Computed values

r²SCAN gives La6C2O3N (C2/m) a lanthanum 5d density of states at the Fermi energy per eV per lanthanum atom of 0.27, a lanthanum 4f density of states at the Fermi energy per eV per lanthanum atom of 0.031, a carbon 2p density of states at the Fermi energy per eV per carbon atom of 0.077, an oxygen 2p density of states at the Fermi energy per eV per oxygen atom of 0.025 and a nitrogen 2p density of states at the Fermi energy per eV per nitrogen atom of 0.028.
r²SCAN predicts that tetragonal Sc₃Ru₂In (#123) has a scandium 3d density of states at the Fermi energy per eV per scandium atom of 0.44, a ruthenium 4d density of states at the Fermi energy per eV per ruthenium atom of 0.33, an indium 5s density of states at the Fermi energy per eV per indium atom of 0.029 and an indium 5p density of states at the Fermi energy per eV per indium atom of 0.31.